Computed values

KScPdSn in F-43m by DFT-r2SCAN → total spin moment 0.00 μB/formula unit
Rb3Cu2Br7 in Ccce by r²SCAN+U+rVV10 → total spin moment 0.00 μB/formula unit
Ba12Mn23BeP24 in I222 by r²SCANh (remark: the magnetic order is undecided) → total spin moment 5.00 μB/formula unit
RbVMnO6 in Imma by HSEsol (remark: another spin order may be lower) → total spin moment 1.00 μB/formula unit
Na3Tl3AgCl8 in C2/m by r²SCAN+rVV10 → total spin moment 0.00 μB/formula unit
BiSn3Te4 in R-3m by r²SCAN+rVV10 → total spin moment 0.00 μB/formula unit
Ba2GdUO6 in C2/m by r²SCAN+U → total spin moment 8.0 μB/formula unit
KCo2F6 in F-43m by r²SCAN+U → total spin moment 1.00 μB/formula unit